Calculated properties

## orthorhombic BiMnO3
r2SCAN+rVV10 results
unit cell volume: 235.0 Å³
number of atoms in the cell: 20

## NiAs-type IrSn [P63/mmc]
r2SCAN+rVV10 results
unit cell volume: 77.08 Å³
number of formula units Z: 2
volume per atom: 19.27 Å³